At the r2SCAN meta-GGA level, Ba6RhAg2Au (space group P21/c) shows a mean Bader basin volume (Ba) of 36.9 Å³, a mean Bader basin volume (Rh) of 41.0 Å³, a mean Bader basin volume (Ag) of 52.1 Å³ and a mean Bader basin volume (Au) of 45.6 Å³. At the r2SCAN meta-GGA level, SrLaRh2N2 (space group P-4m2) shows a mean Bader basin volume (Sr) of 17.9 Å³, a mean Bader basin volume (La) of 20.0 Å³, a mean Bader basin volume (Rh) of 23.4 Å³ and a mean Bader basin volume (N) of 12.4 Å³. At the r²SCAN+rVV10 level, Bi2Cs3Cl9 (space group P-3m1) shows a mean Bader basin volume (Cs) of 39.3 Å³, a mean Bader basin volume (Bi) of 19.8 Å³ and a mean Bader basin volume (Cl) of 33.8 Å³. According to r2SCAN meta-GGA, Al2CuIr2CrTi2 (space group P-4m2) has a mean Bader basin volume (Ti) of 9.2 Å³, a mean Bader basin volume (Cr) of 12.9 Å³, a mean Bader basin volume (Ir) of 27.1 Å³, a mean Bader basin volume (Cu) of 13.8 Å³ and a mean Bader basin volume (Al) of 6.3 Å³. At the r²SCAN+rVV10 level, C7H17Cl2F3N2O4Pt (space group P-1) shows a mean Bader basin volume (F) of 14.9 Å³. At the r2SCAN meta-GGA level, Au2NiTe2 (space group Ibam) shows a mean Bader basin volume (Ni) of 11.3 Å³, a mean Bader basin volume (Au) of 22.2 Å³ and a mean Bader basin volume (Te) of 24.6 Å³. According to r²SCAN+rVV10, MnGeON (space group P4/nmm) has a mean Bader basin volume (Mn) of 10.0 Å³, a mean Bader basin volume (Ge) of 17.3 Å³, a mean Bader basin volume (O) of 13.0 Å³ and a mean Bader basin volume (N) of 14.3 Å³. According to r2SCAN meta-GGA, PbHgCa2 (space group Fm-3m) has a mean Bader basin volume (Ca) of 15.5 Å³, a mean Bader basin volume (Hg) of 37.0 Å³ and a mean Bader basin volume (Pb) of 46.0 Å³. According to r2SCAN meta-GGA, Au3Mg5 (space group I4/mcm) has a mean Bader basin volume (Mg) of 6.6 Å³ and a mean Bader basin volume (Au) of 39.0 Å³. According to r2SCAN meta-GGA, Sn3Pt4MnLa2 (space group P-4m2) has a mean Bader basin volume (La) of 22.7 Å³, a mean Bader basin volume (Mn) of 13.9 Å³, a mean Bader basin volume (Pt) of 25.9 Å³ and a mean Bader basin volume (Sn) of 19.6 Å³. At the r²SCAN+rVV10 level, SnCuBaP (space group P4/nmm) shows a mean Bader basin volume (Ba) of 27.9 Å³, a mean Bader basin volume (Cu) of 12.8 Å³, a mean Bader basin volume (Sn) of 34.7 Å³ and a mean Bader basin volume (P) of 25.2 Å³. At the r2SCAN meta-GGA level, rhombohedral Ca3SiO5 (space group R3m) shows a mean Bader basin volume (Ca) of 12.3 Å³, a mean Bader basin volume (Si) of 2.8 Å³ and a mean Bader basin volume (O) of 16.2 Å³.